Simulation summary

DFT-HSE06 gives H8N2ClF (F-43m) a volume of 8.0 Å³/atom.
HSE06+SOC predicts that electrons in BaZnB2O5 (C2) has a Seebeck coefficient at 900 K (doping 1e+18 per cm³) of -552 μV/K, a Seebeck coefficient at 900 K (doping 1e+19 per cm³) of -355 μV/K and a Seebeck coefficient at 900 K (doping 1e+20 per cm³) of -170 μV/K.